Compound	Space group	Case	Functional	Calculated band-gap energy [eV]	measured
Ca3Ag4In4	Immm, no. 71	-	r2SCAN	0.00	-
PtS2Cl2	C2/m, no. 12	+1.6% [010] uniaxial strain	DD-PBE0	1.15	-
Mg2VO3(PO4)	Cm, no. 8	-	HSE06	4.66	-
YMg4Pt5	P4/mmm, no. 123	-	r2SCAN	0.00	-
C18H36F6N4NiO6S4	P-1, no. 2	-	HSE06	4.03	-
NiIr2Pt	P4mm, no. 99	-	HSE06	0.00	-
ordered Cd0.75Hg0.25Te	P-43m, no. 215	-	B3LYP	1.37	Cd0.75Hg0.25Te (alloy, F-43m): optical gap = 1.03 eV (film, electrodeposited, annealed at 300 C, optical absorption)
ZnAl2SnSb4	I-42m, no. 121	-	r2SCAN+SOC	0.42	-
WTiNb2C4	Pmm2, no. 25	lattice fixed to that of WTiMo2C4	HSE06	0.00	-
silver(II) sulphate	Pnma, no. 62	-	r2SCAN	0.43	-
HfTiMoAu	P4mm	-	r2SCAN	0.00	-
dihafnium nitride	Pnnm, no. 58	-	r2SCAN	0.00	-
Rh2CuSb	I4/mmm, no. 139	-	r2SCAN	0.00	-
V9O21(PO4)	I-4, no. 82	-	HSE06	1.87	-
SiICl2	P21/c, no. 14	-	HSE06	4.64	-
Li2HgSiS2Se2	Fmm2, no. 42	-	GW (G0W0@r2SCAN)	2.66	-